With r2SCAN, we obtain for CrCo₅ intermetallic [Cm] a magnetisation of 0.98 T and a spin polarisation at Fermi level of -39 %. With r2SCAN, we obtain for ZrTiFe₄ intermetallic [P3̄m1] a magnetisation of 0.97 T and a spin polarisation at Fermi level of -2 %. With r2SCAN, we obtain for Ti₂Y₂Si₂C [I4/mmm] a magnetisation of 0.17 T and a spin polarisation at Fermi level of 37 %. With r2SCAN+U, we obtain for Zn₂Mn₃O₈ (zinc manganese oxide) [P6₃mc] a magnetisation of 0.79 T. With r2SCAN+U+rVV10, we obtain for CrCs₂I₂Cl₂ [Cmce] a magnetisation of 0.18 T. With r2SCAN, we obtain for Zr5Ga2Sn [I4/mcm] a magnetisation of 0.26 T and a spin polarisation at Fermi level of -16 %. With r2SCAN, we obtain for La6PuO12 [R-3] a magnetisation of 0.074 T. Calculations on Co₃O₂F₄ [C2/m] with r2SCAN+U yield a magnetisation of 0.12 T.